DFT results

Within SevenNet-0 (machine-learned potential), AgCu2GaO4 (I-42m) is found to have a volume of the unit cell of 193.8 Å³ and a number of atoms in the cell of 16.
Pb2Pd (I4/mmm) was studied in LDA, where its volume of the unit cell equals 136.5 Å³ and its number of formula units Z equals 2.
Within r2SCAN, Y5Ru3 (C2/m) is found to have a volume of the unit cell (32 atoms) of 761.9 Å³.
Al4CaPb2Pt2Sr (Amm2) was studied in N12, where its volume of the unit cell equals 437.6 Å³ and its number of formula units Z equals 2.